- FeTi3As2 (P-4m2, No. 115): r2SCAN meta-GGA bulk elastic modulus 145 GPa
- ZrPbO4 (P2/c, No. 13): r2SCAN+rVV10 modulus of rigidity (G) 59 GPa, tensile modulus 156 GPa
- ZnAu6Sb (C2/m, No. 12): r2SCAN meta-GGA C_abs/V of a small sphere in water (400–700 nm) 16 μm²/μm³, C_abs/V of a small sphere in water (700–1350 nm) 3.0 μm²/μm³
- Hf2N2S (P-3m1, No. 164), hole self-trapping: r2SCAN meta-GGA (remark: no self-trapped carrier was found) self-trapping energy 0.00 eV
- TlNa3Cl6 (C2, No. 5): r2SCAN+rVV10 E_form -1.7 eV atom⁻¹
- Bi14O24Se (P1, No. 1): r2SCAN meta-GGA m_e* (DOS) 2.4 mₑ, conduction band effective density of states N_c at room temperature 9.2e+19 per cm³, energy separation to the next conduction band 0.09 eV, hole effective mass 6.0 mₑ, hole density-of-states effective mass 6.2 mₑ, hole effective density of states (Nv) at room temperature 3.9e+20 per cm³
- Ga4CaSrO8 (P21, No. 4): r2SCAN, of the electrons alone, at long wavelengths double refraction 0.040, refractive index n 1.795
- AgPdSr6 (P-31c, No. 163): r2SCAN meta-GGA mean Bader atomic volume of strontium 38.1 Å^3, mean Bader atomic volume of palladium 65.8 Å^3, mean Bader atomic volume of silver 69.1 Å^3
- NpFe2Si2 (I4/mmm), +3% biaxial strain in the (001) plane: MACE-MPA-0 (machine-learned potential) (remark: without LO-TO splitting) highest optical phonon frequency at Γ 349 cm⁻¹
- CoMn2Ti3P6O24 (P1, No. 1): r2SCAN+U local magnetic moment on Co 2.61 μ_B
- V3Ru4Zn (R-3m), (11-20) surface, 6.3 Å film: WC mean density of states in a window of roughly ±0.2 eV centred on E_F 0.887 states/eV per atom
- Ba3Hf2TiO9 (P-3m1), at 300 K: r2SCAN meta-GGA lattice thermal conductivity along the a axis 5.9 W/(m K), b-axis lattice thermal conductivity 5.9 W/(m K), κ_L along c 6.2 W/(m K)